DFT results

C (space group Fd-3m) / LDA / unit-cell volume: 44.14 Å³ / number of atoms in the cell: 8
GaS (space group Pnnm) / LDA / unit-cell volume (Z = 4): 152.6 Å³
TaAsTe (space group Immm, no. 71) / MACE-MPA-0 (machine-learned potential) / unit-cell volume: 249.1 Å³ / number of atoms in the cell: 12 / volume per atom: 20.76 Å³
1T-TiTe2 (space group P-3m1) / MACE-MPA-0 (machine-learned potential) / unit-cell volume (Z = 1): 83.65 Å³
molybdenum oxytrifluoride (space group P21/c, no. 14) / r²SCAN / unit-cell volume: 275.8 Å³ / number of formula units Z: 4
Cr3V (space group Fm-3m, no. 225) / PET-OMAD-S (machine-learned potential) / unit-cell volume (16 atoms): 183.5 Å³ / volume per atom: 11.47 Å³
MnLiPO (space group Pmma, no. 51) / GGA-PBEsol / unit-cell volume (Z = 2): 100.6 Å³
AlGa5Sb4As2 (space group Cm, no. 8) / GGA-PBEsol / unit-cell volume: 639.3 Å³ / number of atoms in the cell: 24 / volume per atom: 26.64 Å³
CsSr3Ge4 (space group Pmmn) / r²SCAN / unit-cell volume (Z = 2): 501.8 Å³ / volume per atom: 31.36 Å³
Sm2Co3Ge (space group P63/mmc) / GGA-PBE / unit-cell volume: 196.0 Å³ / number of atoms in the cell: 12 / volume per atom: 16.33 Å³
ordered PtGe0.5Si0.5 (space group Pmc21, no. 26) / GGA-PBEsol / unit-cell volume: 124.5 Å³ / number of atoms in the cell: 8
Au2Na (space group P63/mmc, no. 194) / GGA-PBE / unit-cell volume (12 atoms): 251.7 Å³ / volume per atom: 20.98 Å³
C2H6N2O (space group P21/c, no. 14) / r²SCAN+rVV10 / unit-cell volume: 336.6 Å³ / number of atoms in the cell: 44
Pb4S2SeTe (space group R3m, no. 160) / GGA-PBE / unit-cell volume (hexagonal axes): 714.1 Å³ / number of formula units Z: 3 / volume per atom: 29.75 Å³
Ni3Cs4F12 (space group P2/m, no. 10) / r²SCAN+U / unit-cell volume (19 atoms): 340.9 Å³
AlGaBeSe4 (space group I-4, no. 82) / r²SCAN / unit-cell volume: 313.9 Å³ / number of atoms in the cell: 14
Bi2Br3F3 (space group C2/m, no. 12) / GGA-PBE / unit-cell volume (Z = 4): 824.6 Å³
Ta2HfC3 (space group I4/mmm, no. 139) / r²SCAN / unit-cell volume (12 atoms): 138.2 Å³ / volume per atom: 11.52 Å³
Pd4BaO8 (space group R-3m, no. 166) / LDA / unit-cell volume (hexagonal axes): 591.6 Å³ / number of formula units Z: 3 / volume per atom: 15.17 Å³
InPS2 (space group R-3m, no. 166) / GGA-PBEsol / unit-cell volume (hexagonal axes, 12 atoms): 264.4 Å³
Zr3Fe2Be3O12 (space group Ia-3d, no. 230) / r²SCAN+U / unit-cell volume: 1534 Å³ / number of atoms in the cell: 160
Mo2O2BrCl5 (space group Cm, no. 8) / r²SCAN+U+rVV10 / unit-cell volume: 914.8 Å³ / number of atoms in the cell: 40
Y6C2N (space group C2/m, no. 12) / PET-MAD-S 1.6 (machine-learned potential) / unit-cell volume: 407.6 Å³ / number of atoms in the cell: 18
Cd2PbSSe2 (space group P-3m1, no. 164) / PET-OMAD-S (machine-learned potential) / unit-cell volume (6 atoms): 139.8 Å³ / volume per atom: 23.29 Å³